We ran r2SCAN+rVV10 on C1 Se1 Ta2 Te1 in Cm and found that its volume of the unit cell is 184.0 Å³ and its number of formula units Z is 2.
We ran LDA on dinickel phosphide in Fm-3m and found that its volume of the unit cell is 136.2 Å³ and its number of atoms in the cell is 12.
When CdHg2ZnS4 in I-42m is calculated with mBEEF, the volume of the unit cell (16 atoms) is 391.4 Å³.
We ran HSE on As3 Cu2 P1 Y2 Zn2 in Cm and found that its volume of the unit cell is 385.0 Å³ and its number of atoms in the cell is 20.
We ran GGA-PBEsol on Au2PdZn in P4/mmm and found that its volume of the unit cell is 61.70 Å³, its number of atoms in the cell is 4 and its volume per atom is 15.43 Å³.
When C3 Hf4 O1 in Cmmm is calculated with vdW-DF, the volume of the unit cell (16 atoms) is 204.6 Å³.
When Be1 Cd8 Mg4 Te16 Zn3 in I-4 is calculated with HSEsol, the volume of the unit cell (Z = 2) is 2024 Å³ and the volume per atom is 31.63 Å³.
We ran r²SCAN on Hf4O5 in I4/m and found that its volume of the unit cell (Z = 2) is 211.8 Å³ and its volume per atom is 11.77 Å³.
When KSbS3 in Amm2 is calculated with r2SCAN+rVV10, the volume of the unit cell is 295.4 Å³ and the number of atoms in the cell is 10.
We ran GGA-PBEsol on Ge1 O8 Si3 in Immm and found that its volume of the unit cell is 197.9 Å³ and its number of formula units Z is 2.
When Sr2ZnAsN in P21/m is calculated with r2SCAN+rVV10, the volume of the unit cell (Z = 2) is 223.0 Å³ and the volume per atom is 22.30 Å³.
We ran PBE+U on Li3 O16 V8 Zn1 in P-4m2 and found that its volume of the unit cell (Z = 1) is 301.3 Å³.
When Mg2 Te5 Zn3 in Imm2 is calculated with MACE-MPA-0 (machine-learned potential), the volume of the unit cell is 634.3 Å³ and the number of formula units Z is 2.
We ran mBEEF on zirconium monosulfide in P4/nmm and found that its volume of the unit cell is 72.29 Å³, its number of atoms in the cell is 4 and its volume per atom is 18.07 Å³.
We ran GGA-PBEsol on Al1 As5 Ga4 in Cm and found that its volume of the unit cell is 460.4 Å³ and its number of formula units Z is 2.
When Se4 Sn1 Zr1 in P2/m is calculated with PBE+D3(BJ), the volume of the unit cell (6 atoms) is 150.2 Å³ and the volume per atom is 25.04 Å³.
We ran MACE-MPA-0 (machine-learned potential) on cobalt ferrite in Fd-3m and found that its volume of the unit cell (56 atoms) is 635.7 Å³ and its volume per atom is 11.35 Å³.
We ran r²SCAN on C2 W1 Zr1 in R-3m and found that its volume of the unit cell (hexagonal axes, Z = 3) is 137.9 Å³.
When strontium lanthanum aluminate in I4mm is calculated with GGA-PBE, the volume of the unit cell (14 atoms) is 182.3 Å³.
We ran rVV10 on S7 Se3 Sn3 Zr2 in Cm and found that its volume of the unit cell (Z = 2) is 737.9 Å³.
When Cr5 N6 Ta1 in Cm is calculated with PET-OMat-S (machine-learned potential), the volume of the unit cell is 207.2 Å³, the number of formula units Z is 2 and the volume per atom is 8.632 Å³.
We ran GGA-PBE on ditungsten nitride in I41/amd and found that its volume of the unit cell is 145.2 Å³ and its number of atoms in the cell is 12.
We ran r²SCAN on Cd3 S4 Zn1 in P-43m and found that its volume of the unit cell is 190.4 Å³, its number of formula units Z is 1 and its volume per atom is 23.80 Å³.
When Ca2 Ni1 Pd1 Zn1 in Imm2 is calculated with optB86b-vdW, the volume of the unit cell (10 atoms) is 199.1 Å³.
When Au1 Mo1 Ti2 in P4/mmm is calculated with AM05, the volume of the unit cell (4 atoms) is 63.19 Å³.
When Zr3Se2Te4 in P-3m1 is calculated with r2SCAN+D3(BJ), the volume of the unit cell is 260.7 Å³, the number of formula units Z is 1 and the volume per atom is 28.97 Å³.
When Hf2 La1 N3 in P63/mmc is calculated with r²SCAN, the volume of the unit cell (Z = 2) is 161.2 Å³ and the volume per atom is 13.43 Å³.
We ran r2SCAN+rVV10 on Al1 N1 S2 Ti1 in P-3m1 and found that its volume of the unit cell (Z = 16) is 1220 Å³.
We ran MACE-MPA-0 (machine-learned potential) on Ge1 O2 Pd1 in P4/mmm and found that its volume of the unit cell (Z = 1) is 49.57 Å³.
When ordered Sc0.5In0.5N in P4/mmm is calculated with LDA, the volume of the unit cell (4 atoms) is 47.02 Å³ and the volume per atom is 11.76 Å³.
We ran r2SCAN+rVV10 on Te6 Ti2 V1 in C2/m and found that its volume of the unit cell (Z = 2) is 482.9 Å³ and its volume per atom is 26.83 Å³.
When Ag1 Al1 Ga1 Na1 O4 in C2 is calculated with r²SCAN, the volume of the unit cell is 616.8 Å³ and the number of atoms in the cell is 48.